First-principles data

| compound | symmetry | method | result |
|---|---|---|---|
| Se | C2/m | rev-vdW-DF2 | unit-cell volume 136.6 Å³; number of atoms in the cell 6 |
| Zn5In | R32 | PBE | volume of the conventional unit cell (hexagonal axes, Z = 3) 322.1 Å³ |
| cubic double perovskite Sr2MgMoO6 | - | r2SCAN | volume of the unit cell (40 atoms) 492.5 Å³ |
| YBr4O(ClO2) | P-1 | r²SCAN+rVV10 | volume of the conventional unit cell (Z = 2) 405.7 Å³; volume per atom 22.54 Å³ |
| RaPa2N4 | Fd-3m | r2SCAN | conventional cell volume 1076 Å³; number of atoms in the cell 56 |
| NaLiTa2O6 | R3 | PBEsol | unit cell volume (hexagonal axes, 30 atoms) 360.2 Å³ |
| bcc Li | - | r²SCANh | conventional cell volume (2 atoms) 42.04 Å³; volume per atom 21.02 Å³ |
| Ru3Bi5 | P-3 | r²SCAN+rVV10 | cell volume V (80 atoms) 2190 Å³ |
| CuPS4 | C2/c | r²SCAN+rVV10 | volume of the conventional unit cell (24 atoms) 577.2 Å³ |
| Zr2PtPdGa2 | P-6m2 | r2SCAN | unit cell volume (6 atoms) 102.9 Å³ |
| TiHf3SSe7 | P3m1 | rVV10 | unit-cell volume 295.5 Å³; number of formula units Z 1; volume per atom 24.62 Å³ |
| Ti3Pd2Al | Cmmm | r2SCAN | unit cell volume 187.4 Å³; number of atoms in the cell 12 |